Computed values

According to DFT (PBEsol), tetragonal ordered Hf<sub>0.5</sub>Zr<sub>0.5</sub>N (P4/mmm) has a unit cell volume of 46.26 Å³ and a number of atoms in the cell of 4.